In4Se3S3 (space group No. 8) was studied in r²SCAN+D3(BJ), where its mh* (harmonic average over directions) equals 0.790 mₑ, its highest zone-center phonon frequency of the computed cell equals 298.5 cm^-1 and its E_mix (ref. In2S3 and In2Se3, both Cm) equals 6.327 meV per atom.